DFT results

Calculations on Sn3GeS4 in Pm (at 300 K) with r²SCAN+rVV10 yield a frequency at 50% cumulative lattice thermal conductivity for 100 nm grains of 53 cm^-1 and a frequency at 90% cumulative lattice thermal conductivity for 100 nm grains of 116 cm^-1.

With r²SCAN+U, we obtain for MnP2O7 in P2_1, #4 (at 600 K) a frequency at 50% cumulative lattice thermal conductivity for 100 nm grains of 95 cm^-1 and a frequency at 90% cumulative lattice thermal conductivity for 100 nm grains of 345 cm^-1.

Calculations on Gd7CoI12 in P1, #1 (at 600 K) with r²SCAN+rVV10 yield a frequency at 50% cumulative lattice thermal conductivity for 100 nm grains of 22 cm^-1 and a frequency at 90% cumulative lattice thermal conductivity for 100 nm grains of 55 cm^-1.

Calculations on HfPN3 in C2/c (at 600 K) with r²SCAN yield a frequency at 50% cumulative lattice thermal conductivity for 100 nm grains of 115 cm^-1 and a frequency at 90% cumulative lattice thermal conductivity for 100 nm grains of 588 cm^-1.

Calculations on Ba6Te2Se3S in C2/m, #12 (at 300 K) with r²SCAN+rVV10 yield a frequency at 50% cumulative lattice thermal conductivity for 100 nm grains of 46 cm^-1 and a frequency at 90% cumulative lattice thermal conductivity for 100 nm grains of 87 cm^-1.

With r²SCAN, we obtain for Y2GeO4(CO3) in P-1, #2 (at 300 K) a frequency at 50% cumulative lattice thermal conductivity for 100 nm grains of 76 cm^-1 and a frequency at 90% cumulative lattice thermal conductivity for 100 nm grains of 228 cm^-1.

With r²SCAN, we obtain for PdSeO4 (palladium(II) selenate) in C2/c, #15 (at 300 K) a frequency at 50% cumulative lattice thermal conductivity for 100 nm grains of 67 cm^-1 and a frequency at 90% cumulative lattice thermal conductivity for 100 nm grains of 216 cm^-1.

Calculations on LaSeCl in Pnma, #62 (at 600 K) with r²SCAN+rVV10 yield a frequency at 50% cumulative lattice thermal conductivity for 100 nm grains of 59 cm^-1 and a frequency at 90% cumulative lattice thermal conductivity for 100 nm grains of 126 cm^-1.

Calculations on Sr2SeS in R-3m (at 600 K) with r²SCAN+rVV10 yield a frequency at 50% cumulative lattice thermal conductivity for 100 nm grains of 74 cm^-1 and a frequency at 90% cumulative lattice thermal conductivity for 100 nm grains of 124 cm^-1.

With r²SCAN, we obtain for ScAl2CON in R-3m, #166 (at 600 K) a frequency at 50% cumulative lattice thermal conductivity for 100 nm grains of 196 cm^-1 and a frequency at 90% cumulative lattice thermal conductivity for 100 nm grains of 417 cm^-1.

With r²SCAN+rVV10, we obtain for Ba2YAg5Se6 in C2/m, #12 (at 300 K) a frequency at 50% cumulative lattice thermal conductivity for 100 nm grains of 34 cm^-1 and a frequency at 90% cumulative lattice thermal conductivity for 100 nm grains of 109 cm^-1.

Calculations on Sr4CoNbO8 in Cmmm, #65 (at 600 K) with r²SCAN+U yield a frequency at 50% cumulative lattice thermal conductivity for 100 nm grains of 83 cm^-1 and a frequency at 90% cumulative lattice thermal conductivity for 100 nm grains of 408 cm^-1.

With r²SCAN, we obtain for double perovskite Ba2ErRuO6 (at 300 K) a frequency at 50% cumulative lattice thermal conductivity for 100 nm grains of 126 cm^-1 and a frequency at 90% cumulative lattice thermal conductivity for 100 nm grains of 219 cm^-1.

With r²SCAN+rVV10, we obtain for Ag2SnSiTe4 in Fmm2, #42 (at 300 K) a frequency at 50% cumulative lattice thermal conductivity for 100 nm grains of 29 cm^-1 and a frequency at 90% cumulative lattice thermal conductivity for 100 nm grains of 95 cm^-1.

With r²SCAN, we obtain for Cd4OF6 in P42/nmc (at 300 K) a frequency at 50% cumulative lattice thermal conductivity for 100 nm grains of 53 cm^-1 and a frequency at 90% cumulative lattice thermal conductivity for 100 nm grains of 154 cm^-1.

With r²SCAN+U, we obtain for TiVF6 in R-3 (at 600 K) a frequency at 50% cumulative lattice thermal conductivity for 100 nm grains of 100 cm^-1 and a frequency at 90% cumulative lattice thermal conductivity for 100 nm grains of 343 cm^-1.